DFT results

When Cd2K2O4Sr [C2/m, #12] is calculated with HSE06 hybrid DFT, the unit cell volume (18 atoms) is 340.0 Å³ and the volume per atom is 18.89 Å³. We ran r2SCAN meta-GGA on hexagonal hafnium diboride and found that its cell volume V (Z = 1) is 29.58 Å³ and its volume per atom is 9.859 Å³.